* Ca<sub>2</sub>MnTaO<sub>6</sub> (P2<sub>1</sub>/m, monoclinic): r2SCAN+U average net Bader charge per Ca atom 1.60 e, average net Bader charge per Mn atom 1.84 e, average net Bader charge per Ta atom 2.98 e, average net Bader charge per O atom -1.34 e